{"compound": "GaFeCaO4", "space_group": "Cmcm", "system": "for T = 600 K", "method": "r2SCAN+U", "lattice thermal conductivity (a) [W/(m K)]": 6.5, "lattice thermal conductivity (b) [W/(m K)]": 4.9, "lattice thermal conductivity (c) [W/(m K)]": 13}
{"compound": "BeSeO3·H2O", "space_group": "P212121", "method": "r2SCAN", "energy of formation [eV/atom]": -1.45}
{"compound": "BiCuIrO5", "space_group": "Cc", "method": "r2SCAN", "energy of formation [eV/atom]": -0.89}
{"compound": "HgHo2O4", "space_group": "C2/m", "method": "r2SCAN", "electron density of states mass [m_e]": 1.4, "effective density of conduction states at 300 K [per cm³]": 4e+19, "distance to the next conduction band [eV]": 1.58, "hole mass [m_e]": 3.2, "hole density of states mass [m_e]": 7.4, "effective density of valence states at 300 K [per cm³]": 5.1e+20}
{"compound": "phosphorus oxynitride", "space_group": "I212121", "method": "diffusion Monte Carlo on cohesion (with LDA's fixed nodes)", "cohesive energy by diffusion Monte Carlo [eV per atom]": 4.94}
{"compound": "Ga5CoZr", "space_group": "P4/mmm", "method": "r2SCAN", "electrons per atom (filled shells, Ga 4p)": 2.1, "band centre from the Fermi level (filled shells, Ga 4p) [eV]": -4.30}
{"compound": "CeBaSb2", "space_group": "R-3m", "method": "r2SCAN+rVV10", "net moment [μB/atom]": 0.00}
{"compound": "Pd2Se3", "space_group": "Cmcm", "method": "r2SCAN+rVV10", "exfoliation energy [meV/Å²]": 19.5, "exfoliation energy [meV/atom]": 69, "layer ionisation energy [eV]": 4.90, "layer electron affinity [eV]": 4.40}
{"compound": "Mo2W8NbTa", "space_group": "P-1", "method": "r2SCAN", "mean distance from Ta to its 8 nearest neighbours [Å]": 2.768}
{"compound": "BiY2F11", "space_group": "Ibam", "method": "r2SCAN", "mean Bader charge (Y) [e]": 2.44, "mean Bader charge (Bi) [e]": 3.08, "mean Bader charge (F) [e]": -0.72}
{"compound": "Ni4Co3Zr2", "space_group": "Fmmm", "method": "r2SCAN", "log moment slope with log volume": 1.20, "hydrostatic bulk modulus [GPa]": 184}
{"compound": "Cu5HfSc4", "space_group": "P4/mmm", "method": "r2SCAN", "hydrostatic bulk modulus [GPa]": 102}
{"compound": "MgLa2BaO5", "space_group": "Immm", "method": "r2SCAN + SOC", "valence spin splitting [meV]": 0.00, "valence spin splitting coefficient α [eV Å]": 0.00, "conduction spin splitting [meV]": 0.00, "conduction spin splitting coefficient α [eV Å]": 0.00}
{"compound": "Al7Cu2YLa2", "space_group": "R-3m", "method": "r2SCAN", "width of hyperbolic range [eV]": 0.00, "mean interband ε2 from 800 to 2500 nm": 39}
{"compound": "Ca3In2Si3O12", "space_group": "Ia-3d", "system": "Co on In's site", "method": "r2SCAN with HSE06 band edges", "remark": "further charges may be stable", "transition level above valence band (+1/0) [eV]": 1.34, "transition level below conduction band (+1/0) [eV]": 4.32, "transition level above valence band (0/-1) [eV]": 2.88, "transition level below conduction band (0/-1) [eV]": 2.79}
{"compound": "Pd4Ti3Sb4", "space_group": "Pm", "method": "r2SCAN", "states at Fermi level with spin-orbit coupling [per eV per atom]": 0.27}